{"formula": "ferroelectric orthorhombic HfO2 (100) with a tetragonal Sr4As2O (001) overlayer", "xc": "r2SCAN+rVV10", "work of separation [J/m²]": 1.27, "shortest distance across [Å]": 2.52, "interface dipole [eV]": -1.48}
{"formula": "P63mc MoN(10-10) on F-43m NbFeSb(100)", "xc": "r2SCAN+rVV10", "remark": "this method failed a lab check: work of separation", "work of separation [J/m²]": 3.00}
{"formula": "orthorhombic IrGe (001) with a cubic HfB12 (100) overlayer", "xc": "r2SCAN+rVV10", "work of separation [J/m²]": 2.95, "shortest distance across [Å]": 2.11, "contact potential [eV]": -0.626}
{"formula": "trigonal SrGeTeO6 (11-22) with a body-centered cubic Mo (111) overlayer", "xc": "r2SCAN+rVV10", "remark": "this method failed a lab check: work of separation", "work of separation [J/m²]": 3.09}
{"formula": "P4/nmm BiOCl(001) on Fm-3m CaS(100)", "xc": "r2SCAN+rVV10", "work of separation [J/m²]": 0.634, "shortest distance across [Å]": 2.78, "interface dipole [eV]": 0.794}
{"formula": "tetragonal Ca4As2O (001) with a rhombohedral CdCN2 (01-12) overlayer", "xc": "r2SCAN+rVV10", "work of separation [J/m²]": 0.85, "shortest distance across [Å]": 2.38, "interface dipole [eV]": 0.42}
{"formula": "cubic AlP (110) with a H-phase Ti2AlN (0001) overlayer, lattice match 2", "xc": "r2SCAN+rVV10", "remark": "this method failed a lab check: work of separation", "work of separation [J/m²]": 3.11}
{"formula": "Fdd2 TiP2S6(100) on I4/mmm Cs2HgO2(110)", "xc": "r2SCAN+rVV10", "work of separation [J/m²]": 0.20, "shortest distance across [Å]": 1.73, "interface dipole [eV]": 1.48}
{"formula": "kesterite-type Cu2ZnSnS4 (001) with a scheelite-type CaWO4 (001) overlayer, lattice match 2", "xc": "r2SCAN+rVV10", "work of separation [J/m²]": 0.698, "shortest distance across [Å]": 2.08, "interface dipole [eV]": -0.536}
{"formula": "Ce(001) on Ta2C(01−12) (anti-CdI2 structure)", "xc": "r2SCAN+rVV10", "work of separation [J/m²]": 3.38, "work of adhesion (at most twice the metal's surface energy) [J/m²]": 2.92, "contact angle [degrees]": 0, "spacing [Å]": 1.90}
{"formula": "β-MoTe2 (001) with a hexagonal Zr5Ge3 (10-11) overlayer", "xc": "r2SCAN+rVV10", "work of separation [J/m²]": 1.58, "shortest distance across [Å]": 2.82, "contact potential [eV]": -1.48}
{"formula": "orthorhombic GdScO3 (001) with a cubic Li2S (110) overlayer", "xc": "r2SCAN+rVV10", "work of separation [J/m²]": 1.39, "shortest distance across [Å]": 1.92}
{"formula": "hexagonal WS2 (0001) with a rhombohedral CuAlO2 (11-20) overlayer", "xc": "r2SCAN+rVV10", "work of separation [J/m²]": 0.440, "shortest distance across [Å]": 2.75, "interface dipole [eV]": 0.0559}
{"formula": "Cmcm ZrSi2(021) on Cmcm ZrGe2(021)", "xc": "r2SCAN+rVV10", "work of separation [J/m²]": 3.10, "shortest distance across [Å]": 2.48, "contact potential [eV]": 0.181}
{"formula": "trigonal HfS2 (0001) with a monoclinic SrSiO3 (10-1) overlayer", "xc": "r2SCAN+rVV10", "work of separation [J/m²]": 0.38, "shortest distance across [Å]": 2.05, "interface dipole [eV]": -0.75}
{"formula": "cubic CdS (111)A with a hexagonal Mg (0001) overlayer", "xc": "r2SCAN+rVV10", "remark": "this method failed a lab check: work of separation", "work of separation [J/m²]": 1.12}
{"formula": "cubic VN (100) with a rhombohedral Bi (01-12) overlayer", "xc": "r2SCAN+rVV10", "work of separation [J/m²]": 0.74, "shortest distance across [Å]": 3.16, "contact potential [eV]": 0.32}
{"formula": "Fm-3m SrO(100) on Pmc21 AlInN2(010) [wurtzite (10-10)]", "xc": "r2SCAN+rVV10", "work of separation [J/m²]": 1.07, "shortest distance across [Å]": 2.24, "interface dipole [eV]": -2.40}
{"formula": "rhombohedral CaCN2 (01-12) with an orthorhombic Gd3NbO7 (100) overlayer", "xc": "r2SCAN+rVV10", "work of separation [J/m²]": 1.14, "shortest distance across [Å]": 2.18, "interface dipole [eV]": -0.59}
{"formula": "Fm-3m Al(100) on R-3m RbTbSe2(10-14), fit 2", "xc": "r2SCAN+rVV10", "remark": "this method failed a lab check: work of separation", "work of separation [J/m²]": 0.481}
{"formula": "tetragonal CuGaS2 (110) with a CaF2-type NiSi2 (110) overlayer", "xc": "r2SCAN+rVV10", "remark": "this method failed a lab check: work of separation", "work of separation [J/m²]": 1.03}
{"formula": "monoclinic Al2O3 (100) with a cubic BaSnO3 (100) overlayer", "xc": "r2SCAN+rVV10", "work of separation [J/m²]": 2.07, "shortest distance across [Å]": 1.93, "interface dipole [eV]": -0.751}
{"formula": "cubic BAs (110) with an α-Al (111) overlayer", "xc": "r2SCAN+rVV10", "remark": "this method failed a lab check: work of separation", "work of separation [J/m²]": 1.29}
{"formula": "R3m KBrO3(11-20) on P-3m1 CaCd2P2(0001)", "xc": "r2SCAN+rVV10", "work of separation [J/m²]": 0.39, "shortest distance across [Å]": 2.38, "interface dipole [eV]": -0.69}
{"formula": "orthorhombic Gd3NbO7 (010) with a cubic BN (110) overlayer", "xc": "r2SCAN+rVV10", "work of separation [J/m²]": 1.37, "shortest distance across [Å]": 1.40, "interface dipole [eV]": 0.55}
{"formula": "cubic VN (100) with a hexagonal Ru (10-10) overlayer", "xc": "r2SCAN+rVV10", "work of separation [J/m²]": 3.15, "shortest distance across [Å]": 2.08, "contact potential [eV]": 0.989}
{"formula": "rhombohedral Bi2GeTe4 (0001) with a cubic TiN (100) overlayer", "xc": "r2SCAN+rVV10", "remark": "this method failed a lab check: work of separation", "work of separation [J/m²]": 0.575}
{"formula": "cubic Mg3P2 (110) with an orthorhombic Hf3AlN (021) overlayer", "xc": "r2SCAN+rVV10", "remark": "this method failed a lab check: work of separation", "work of separation [J/m²]": 2.09}
{"formula": "cubic CsCl (110) with an orthorhombic Ag2GeO3 (001) overlayer", "xc": "r2SCAN+rVV10", "work of separation [J/m²]": 0.75, "shortest distance across [Å]": 2.48, "interface dipole [eV]": 2.08}
{"formula": "cubic BAs (110) with a cubic FeRh (110) overlayer", "xc": "r2SCAN+rVV10", "remark": "this method failed a lab check: work of separation", "work of separation [J/m²]": 2.52}
{"formula": "cubic SrZrO3 (110) with an orthorhombic Sc2Te3 (001) overlayer", "xc": "r2SCAN+rVV10", "work of separation [J/m²]": 1.39, "shortest distance across [Å]": 2.00, "interface dipole [eV]": 1.67}
{"formula": "orthorhombic RuAs2 (101) with a hexagonal LaGa2 (10-12) overlayer", "xc": "r2SCAN+rVV10", "remark": "this method failed a lab check: work of separation", "work of separation [J/m²]": 2.47}